Simulation summary

tetragonal Fe1 Mn1 Ni3 Pt1(110) slab in No. 99, 7.4 Å thick film / HSEsol (remark: doubtful: it includes the strain energy of another functional's geometry) / surface energy γ: 1.95 J/m^2
Zr3GaC in Cmcm, (001) surface / DFT-r2SCAN / surface energy γ: 2.04 J/m^2
InBi in P4/nmm, (100) surface, 9.8 Å film / r²SCAN+D3(BJ) (remark: doubtful: it includes the strain energy of another functional's geometry) / surface energy γ: 0.63 J/m^2
orthorhombic Ga2 Ni1 Tm1(010) slab in No. 63, terminated by Tm over 2 Ga / DFT-r2SCAN / surface energy γ: 1.40 J/m^2
tetragonal Cu2 Si1 Te4 Zn1(102) slab in No. 82 / r²SCAN+rVV10 / surface energy γ: 0.57 J/m^2
Si (silicon), (211) surface plane / DFT-r2SCAN / surface energy γ: 1.66 J/m^2 [measured: Si (Fd-3m): surface energy = 1.24 J/m²]
monoclinic As24 Ga16 Si3 Zn5(11-3) slab in No. 3 / DFT-r2SCAN / surface energy γ: 0.74 J/m^2
rhombohedral Fe8 Hf3 Mn1(11-26) slab in No. 160 / DFT-r2SCAN / surface energy γ: 2.50 J/m^2
rhombohedral Ca2 Lu1 O6 Sb1(11-20) slab in No. 148, 11.4 Å thick film / optPBE-vdW (remark: doubtful: it includes the strain energy of another functional's geometry) / surface energy γ: 1.31 J/m^2
tetragonal O6 Tc1 Te2(100) slab in No. 108 / DFT-r2SCAN / surface energy γ: 0.88 J/m^2
SrAg in Pnma, (101) surface, ending in Ag over 3 Sr / DFT-r2SCAN / surface energy γ: 0.48 J/m^2
cubic Cr4 Ge1 Te8(100) slab in No. 216, terminated by 2 Te over Cr₂Te₂ / r²SCAN+rVV10 / surface energy γ: 0.38 J/m^2
monoclinic Ag1 Cd2 In1 Se4(010) slab in No. 8 / r²SCAN+rVV10 / surface energy γ: 0.43 J/m^2
tetragonal Ag4 Al2 Y1(211) slab in No. 139 / DFT-r2SCAN / surface energy γ: 1.19 J/m^2
orthorhombic Ba3 K1 S3 Si1(100) slab in No. 50 / DFT-r2SCAN / surface energy γ: 0.38 J/m^2
B2 YbIr(110) slab, 6.9 Å thick film / DFT-PBEsol / surface energy γ: 1.58 J/m^2